Calculated properties

crystal, system, theory, remark, ε_vert(+2→+1) − E_VBM [eV], "EC − Et, vertical transition +2 → +1 [eV]", ε_vert(+1→0) − E_VBM [eV], "EC − Et, vertical transition +1 → 0 [eV]", ε_vert(-1→0) − E_VBM [eV], "EC − Et, vertical transition -1 → 0 [eV]"
amorphous Si4O5N2, "O vacancy, mean over sites", hybrid DFT (HSE06), this method missed its lab check in oxides; a learned potential made the glass; HSE06 spreads holes too much in silica, 3.79, 1.67, 2.10, 3.44, 2.79, 2.64